Calculated properties

Q: What does PBEsol give for GdRh3B2 (space group P6/mmm)?
A: The electronic mean free path λ at T = 300 K weighted by contribution to the current is 4.4 nm and the net majority-spin polarisation of the electric current is -6 %.

Q: What does PBEsol give for CoPd (space group Cmcm)?
A: The electronic mean free path λ at T = 300 K weighted by contribution to the current is 51 nm and the net majority-spin polarisation of the electric current is 94 %.

Task: estimate the PBEsol result for AlB2-type manganese diboride.
Answer: electronic mean free path λ at T = 300 K weighted by contribution to the current 9.4 nm and absolute value of the transport spin polarization 0.0 %